At the r2SCAN+rVV10 level, Bi4Al2S9 in P-3c1, no. 165 shows a BTE-calculated LTC along the a axis at 300 K using r2SCAN of 1.11 W m⁻¹ K⁻¹, a b-axis κ_l at T = 300 K obtained by solving the BTE with the r²SCAN functional of 1.11 W m⁻¹ K⁻¹, a phonon thermal conductivity along the c axis at 300 K from r2SCAN Boltzmann transport calculations of 1.43 W m⁻¹ K⁻¹, a phonon mean free path at 50% cumulative lattice thermal conductivity at 300 K (BTE, r2SCAN) of 18.2 nm, an isotropic average of the lattice thermal conductivity tensor at 300 K without isotopic disorder (phonon Boltzmann equation, r2SCAN meta-GGA) of 1.22 W m⁻¹ K⁻¹ and a Γ_4ph/Γ_total of heat-carrying phonons at 300 K (r2SCAN, BTE) of 8.0 %.

At the r²SCAN level, Hf2ReIr in P4/mmm, no. 123 shows a magnetization M of 0.00 μB/atom.

At the r2SCAN+rVV10 level, LaHf3As4 in P6_3/mmc, no. 194 shows a calculated density of 9.30 g/cm3, an energy relative to competing phases of 70 meV per atom, a cohesive energy E_c of 5.84 eV per atom and a density of states at the Fermi energy of 0.33 per eV per atom.

At the r²SCAN level, Ru3InSiGe in I4/mmm, no. 139 shows a wavenumber of the lowest-lying optical phonon at the Brillouin zone centre (negative if imaginary) of -45.90 cm^-1.

According to r²SCAN, BaAgW2O8 in P-1, no. 2 has an AFM ordering temperature (T_N) of 36 K, a T_ord (mean field) of 136 K, a Curie-Weiss temperature θ_CW of -153 K, a total magnon bandwidth W_mag of 112 meV, a max. magnon speed of 97 km/s and a lowest magnon propagation speed of 4.1 km/s.

According to r²SCAN, aluminium orthovanadate in P2/c, no. 13 has a formation energy from the elements of -2.80 eV per atom.

At the HISS level, the (11-20) surface of AuCoO2 in R-3m (12.9 Å film) (remark: doubtful: it includes the strain energy of another functional's geometry) shows a surface energy γ of 1.25 J/m^2.

According to r²SCAN, Ag2TiF7 in C2/c, no. 15 has a 11 component of the elastic stiffness tensor in Voigt notation of 161 GPa, a 12 component of the elastic stiffness tensor in Voigt notation of 63.8 GPa, a 13 component of the elastic stiffness tensor in Voigt notation of 22.8 GPa, a 22 component of the elastic stiffness tensor in Voigt notation of 104 GPa, a 23 component of the elastic stiffness tensor in Voigt notation of 22.1 GPa and a 33 component of the elastic stiffness tensor in Voigt notation of 55.0 GPa.

At the r²SCAN level, Ca3MgIn2 in Cmmm shows a K_0 of 34 GPa.

At the r2SCAN+rVV10 level, amorphous hafnium aluminum silicon titanium oxide (Al/(Hf+Al+Si+Ti) = 0.25, Si/(Hf+Al+Si+Ti) = 0.13, Ti/(Hf+Al+Si+Ti) = 0.07) (remark: a learned potential made the glass) shows a constant-volume specific heat (harmonic approximation, 100 K) of 0.136 kJ/(kg K), a constant-volume specific heat (harmonic approximation, 150 K) of 0.210 kJ/(kg K), a constant-volume specific heat (harmonic approximation, 200 K) of 0.272 kJ/(kg K), a constant-volume specific heat (harmonic approximation, 250 K) of 0.320 kJ/(kg K), a constant-volume specific heat (harmonic approximation, 300 K) of 0.357 kJ/(kg K) and a constant-volume specific heat (harmonic approximation, 400 K) of 0.406 kJ/(kg K).

At the r2SCAN+rVV10 with HSE06 band edges level, Sm_Cd in Cd4Te2SeS in I-42m, no. 121 (in the growth that favours it most) shows a formation energy with the Fermi level at midgap of 1.21 eV.

According to r²SCAN, PdTi3Se6 in R-3, no. 148 has a perceptual lightness L* of 67, a CIELAB a* of 6, a CIE b* of -2 and a chroma C* of 6.

At the r²SCAN level, Y3PdZn2 in P-3m1, no. 164 shows a calculated density of 6.296 g/cm3, a ⟨d_NN⟩ of 3.031 angstrom, a unit-cell parameter a of 4.995 angstrom, a c-axis lattice parameter of 6.152 angstrom and a mean distance between the palladium site and the 8 closest atoms of 3.053 angstrom.

According to r²SCAN, LaPdIn4 in Cmcm, no. 63 has an electrical resistivity at 300 K of 25.0 uOhm cm.

According to r²SCAN, LiSrGe2 in Pnma, no. 62 has an absorptive part of the interband relative permittivity at 0.5 eV of 8.3, an absorptive part of the interband relative permittivity at 0.75 eV of 5.3, an absorptive part of the interband relative permittivity at 1 eV of 4.1, an absorptive part of the interband relative permittivity at 1.25 eV of 4.0, an absorptive part of the interband relative permittivity at 1.5 eV of 6.6 and an absorptive part of the interband relative permittivity at 2 eV of 11.

At the r²SCAN level, BeIn2S4 in I-42m, no. 121 shows an energy separation between the two highest valence bands of 0.00 eV.

At the r²SCAN level, KPdF5 in C2/c, no. 15 shows an electron density-of-states effective mass of 5.6 m_e, a 300 K effective density of conduction-band states N_C of 3.3e+20 cm⁻³, an energy separation between the two lowest conduction bands of 1.46 eV, an effective mass of holes of 23 m_e, a valence-band density-of-states effective mass of 15 m_e and an effective DOS N_v (T = 300 K) of 1.5e+21 cm⁻³.

At the r²SCAN level, Ag2ZrAl in P4mm, no. 99 shows a K_0 of 108 GPa.

At the r2SCAN+rVV10 level, amorphous In80Al13Zn7 oxide (remark: a learned potential made the glass; this method failed its lab check; its conductivities tend to be low) shows an AF thermal conductivity at 600 K of 0.900 W m⁻¹ K⁻¹.

At the r2SCAN+rVV10 level, Cs3TiTe3 in C2/m, no. 12 shows a magnetization M of 0.00 μB/atom.

At the r²SCAN level, KTlSiF6 in P312, no. 149 shows an EFG V_zz (Si) of 0.113 ×10²¹ V/m², a η_Q(Si) of 0.00, an EFG V_zz (F) of 12.1 ×10²¹ V/m² and a η_Q(F) of 0.12.

According to r²SCAN, Gd3BiO3 in C2/m, no. 12 has a magnetization M of 0.00 μB/atom.

According to r²SCAN, La2Pd2Al in Immm, no. 71 has a number of 3p electrons per aluminum atom in filled states of 2.1 and an occupied Al 3p band center relative to the Fermi level of -1.99 eV.

At the PBEsol level, Sn2CAs4 in Aea2, no. 41 shows a density of states within about 0.4 eV of the Fermi energy of 0.261 states/eV per atom, a Hill-averaged shear modulus G_H of 7.53 GPa, an isotropic Young's modulus in the Voigt–Reuss–Hill (VRH) scheme of 20.30 GPa, a ν_VRH of 0.348, a v_L (polycrystal) of 2.584 km/s and a v_t (polycrystal) of 1.247 km/s.